DFT results

## Mg4ZnCdO6 (space group C2/m)
r2SCAN+D3(BJ) results
static dielectric constant: 14.6

## double perovskite La2MgO6Ti
r2SCANh results
static dielectric constant: 30.5
lab value: static permittivity = 27.6 (complex perovskite, at microwave frequency)

## orthorhombic LaO3Y (space group Pnma, orthorhombic), at 6 GPa
GGA-PBEsol results
static dielectric constant: 37.4
lab value: LaO3Y (Pnma): static permittivity = 29 (film, La2O3 and Y2O3 combined 1:1)

## BeZn4STe4 (space group I-4)
r2SCAN+D3(BJ) results
static dielectric constant: 9.8